First-principles data

PtCo4V2GeSi4 (space group I4mm), under an applied pressure of 5 GPa by PBEsol+DMFT → Sommerfeld constant 49.24 mJ/(mol K²)
Zn4Rh5Ti (space group P4/mmm) by r²SCAN → ΔE_hull 38 meV per atom, cohesive energy of the solid 4.37 eV atom⁻¹, density of states at the Fermi energy 0.38 per eV per atom, unrenormalised electronic heat capacity coefficient 9.0 mJ/(mol K²), D_calc 10.08 g/cm3
Sn2AuP (space group R-3m) by r²SCAN → ΔE_hull 35 meV per atom, cohesive energy of the solid 3.39 eV atom⁻¹, density of states at the Fermi energy 0.30 per eV per atom, unrenormalised electronic heat capacity coefficient 2.80 mJ/(mol K²), D_calc 8.72 g/cm3, formation energy with SOC -0.056 eV atom⁻¹
AlSnFe (space group I4mm) by PBEsol+DMFT → Sommerfeld constant 31.65 mJ/(mol K²)
Mn2Co5SnB2 (space group P4/mbm) by r²SCAN → ΔE_hull 82 meV per atom, cohesive energy of the solid 4.72 eV atom⁻¹, density of states at the Fermi energy 0.49 per eV per atom, unrenormalised electronic heat capacity coefficient 11.6 mJ/(mol K²), D_calc 8.29 g/cm3, formation energy with SOC -0.144 eV atom⁻¹
Rh9MnTa2 (space group P4/mmm) by r²SCAN → ΔE_hull 4 meV per atom, cohesive energy of the solid 6.18 eV atom⁻¹, density of states at the Fermi energy 0.71 per eV per atom, unrenormalised electronic heat capacity coefficient 20.2 mJ/(mol K²), D_calc 13.06 g/cm3, formation energy with SOC -0.503 eV atom⁻¹
LuRbS2 (space group R-3m) by r²SCAN+rVV10 → S_vib at 50 K 18.4 J/(mol K), S_vib at 100 K 51.6 J/(mol K), S_vib at 200 K 105.2 J/(mol K), S_vib at 298 K 141.6 J/(mol K), S_vib at 600 K 208.8 J/(mol K), S_vib at 1000 K 259.2 J/(mol K)
SnCdLi2 (space group Fm-3m) by r²SCAN → ΔE_hull 39 meV per atom, cohesive energy of the solid 2.19 eV atom⁻¹, density of states at the Fermi energy 0.30 per eV per atom, unrenormalised electronic heat capacity coefficient 2.80 mJ/(mol K²), D_calc 5.47 g/cm3, formation energy with SOC -0.324 eV atom⁻¹
IrSr4O6 (space group R-3c), element: Sr by harmonic phonons in HSE06 (with PBEsol+U's Born charges) → first phononic band gap edge ratio ω_top/ω_bottom from HSE06 (1 when there is no gap) 1.02, vibrational zero-point energy (ZPE) with the HSE06 hybrid functional 51.4 meV per atom, lattice vibrational entropy at 298 K from HSE06 harmonic phonons 271 J/(mol K), CV (298 K, harmonic, HSE06) 231 J/(mol K), Sr phonon band center from HSE06 143 cm⁻¹, ⟨F⟩_Sr (HSE06) 125 N/m
In12AgSr4 (space group Im-3m) by r²SCAN → ΔE_hull 66 meV per atom, cohesive energy of the solid 2.68 eV atom⁻¹, density of states at the Fermi energy 0.48 per eV per atom, unrenormalised electronic heat capacity coefficient 19.2 mJ/(mol K²), D_calc 6.50 g/cm3
SnRuNiSc (space group F-43m) by r²SCAN → ΔE_hull 47 meV per atom, cohesive energy of the solid 5.05 eV atom⁻¹, density of states at the Fermi energy 0.38 per eV per atom, unrenormalised electronic heat capacity coefficient 3.56 mJ/(mol K²), D_calc 8.50 g/cm3, formation energy with SOC -0.487 eV atom⁻¹
Ti2CrIn (space group P4/mmm) by r²SCAN → ΔE_hull 35 meV per atom, cohesive energy of the solid 3.95 eV atom⁻¹, density of states at the Fermi energy 0.34 per eV per atom, unrenormalised electronic heat capacity coefficient 3.24 mJ/(mol K²), D_calc 6.61 g/cm3
TiTaSe4 (space group C2/m) by r²SCAN+rVV10 → ΔE_hull 3 meV per atom, cohesive energy of the solid 5.13 eV atom⁻¹, density of states at the Fermi energy 0.38 per eV per atom, unrenormalised electronic heat capacity coefficient 5.40 mJ/(mol K²), D_calc 6.81 g/cm3, formation energy with SOC -1.117 eV atom⁻¹
Al3RhSc3Ge2 (space group P-62m) by r²SCAN → ΔE_hull 0.0 meV per atom, cohesive energy of the solid 4.93 eV atom⁻¹, density of states at the Fermi energy 0.30 per eV per atom, unrenormalised electronic heat capacity coefficient 6.30 mJ/(mol K²), D_calc 4.94 g/cm3
NiO (space group Fm-3m) by r²SCAN, quasi-harmonic to first order, at constant pressure, with the electrons' part, if any → Cp(300 K) from r2SCAN 41.6 J/(mol K) [experimental value: heat capacity 44.31 J/(mol K) (298 K)]
MoZrN2 (space group Pnma) by r²SCAN → ΔE_hull 0.0 meV per atom, cohesive energy of the solid 6.51 eV atom⁻¹, density of states at the Fermi energy 0.29 per eV per atom, unrenormalised electronic heat capacity coefficient 2.76 mJ/(mol K²), D_calc 8.11 g/cm3